formula  symmetry  method  result
perovskite LuGaO3  Pnma  hybrid DFT (HSE06)  unit cell volume (Z = 4) 214.0 Å³
orthorhombic O1 V1 Zr3  Cmcm, #63  DFT-PBEsol  unit cell volume (20 atoms) 331.2 Å³; volume per atom 16.56 Å³
BaCrMoTe4  P-1  DFT (r2SCAN)  unit cell volume 1699 Å³; number of formula units Z 8
monoclinic Cs1 Mg1 Na1 O2  C2/c, #15  r2SCAN-L  unit-cell volume 332.5 Å³; number of formula units Z 4; volume per atom 16.63 Å³
monoclinic Sc1 Te8 Y3  C2, #5  DFT-PBEsol  conventional cell volume (Z = 2) 681.0 Å³; volume per atom 28.37 Å³
triclinic Cd2 Hg3 Te6 Zn1  P1, #1  Stillinger-Weber (force field)  volume of the conventional unit cell 394.1 Å³; number of formula units Z 1; volume per atom 32.84 Å³
orthorhombic Hf1 N2 Zr1  Fdd2, #43  DFT-PBEsol  unit cell volume 741.3 Å³; number of formula units Z 16
tetragonal As2 Cu1 Ga3 Te2  P-4m2, #115  hybrid DFT (HSE06)  unit cell volume 201.4 Å³; number of atoms in the cell 8